We ran r2SCAN+U on monoclinic NaYbNiWO₆ in P2₁, #4 and found that its energy above hull is 19 meV/atom and its density is 7.94 g/cm³.
When CoMn2Te4 in C2/m is calculated with r2SCAN + SOC, the orbital moments (spins along [1 0 0.90], Co) is 0.067 μB and the orbital moments (spins along [0.03 0 1], Co) is 0.058 μB.
We ran r2SCAN+DMFT at 600 K with a fixed double counting on NbRh3Bi12 in R-3 (double counting: fixed, bands: r2scan, kelvin: 600) and found that its magnetic ions' share of the states at the poorer edge of the gap by DMFT, taken as 0 if there is no gap or a wide band sets it is 0.00 %.
We ran r2SCAN+rVV10 shifted to the HSE06 gap on monoclinic Zn₂Sn₂SbP₃ in C2, #5 and found that its theoretical onset above band gap is 0.14 eV, its onset of direct absorption at 10 per μm is 2.14 eV, its direct absorption at 589 nm is 8.8 per μm and its efficiency of an ideal solar cell 0.5 μm thick by direct absorption is 28.1 %.
When a random solid solution of SnTe₀.₃₇₅S₀.₆₂₅ in Pnma, #62 is calculated with r2SCAN+rVV10, the mixing energy is 28.0 meV/atom, the interaction parameter is 0.239 eV per shared site, the density is 5.57 g/cm³ and the volume above Vegard's law is 2.0 %.
We ran r2SCAN on antiperovskite manganese copper nitride and found that its colour CIELAB (L*) is 74, its colour CIELAB (a*) is -3, its colour CIELAB (b*) is 7 and its colour CIELAB (C*) is 8.
When Mn7ZnN2 in P4/mmm is calculated with r2SCAN, the interband ε2 (0.5 eV) is 36, the interband ε2 (0.75 eV) is 26, the interband ε2 (1 eV) is 21, the interband ε2 (1.25 eV) is 20, the interband ε2 (1.5 eV) is 20 and the interband ε2 (2 eV) is 19.
When the (100) surface of Ti5IrGa2 in I4/mmm (4.5 Å film) is calculated with r2SCAN, the density of states within about 0.2 eV of the Fermi level is 1.177 states/eV per atom.
When cubic Y₆Mg₂₃Sb in Fm3̄m, #225 is calculated with r2SCAN, the states at the Fermi level per eV per atom of its element (Y 4d) is 1.38, the states at the Fermi level per eV per atom of its element (Sb 5s) is 0.020 and the states at the Fermi level per eV per atom of its element (Sb 5p) is 0.070.
When a random solid solution of GeSe₀.₆₂₅S₀.₃₇₅ in Pnma, #62 is calculated with HSE06, the theoretical band gap is 1.47 eV.
We ran r2SCAN+rVV10 on monoclinic Eu₂(C₄O₄)₂(C₂O₄)·4H₂O in P2₁/c, #14 and found that its electron density of states mass is 9.6 m_e, its effective density of conduction states at 300 K is 7.5e+20 per cm³, its distance to the next conduction band of its spin is 0.00 eV, its distance to the conduction bottom of the other spin is 3.16 eV, its hole mass is 14 m_e and its hole density of states mass is 9.4 m_e.
We ran r2SCAN on hexagonal Na₉Sn₄ in P6₃/mmc, #194 and found that its formation energy is -0.25 eV/atom.
When cubic Mg₂Zn₁₁ in Pm3̄, #200 is calculated with r2SCAN+rVV10, the bulk modulus is 87 GPa.
We ran HSE06 on triclinic Ca₂LaTaO₆ in P1̄, #2 and found that its theoretical band gap is 5.67 eV.
We ran r2SCAN on tetragonal La₂CoNi₃Ge₄ in P4̄m2, #115 and found that its theoretical band gap is 0.00 eV.
We ran HSE06 on a B–Ga defect pair (B(Si)–Ga(Si)) in quartz (silicon dioxide) in P3₂21, #154 and found that its transition level above valence band (-1/-2) is 3.64 eV and its transition level below conduction band (-1/-2) is 4.14 eV.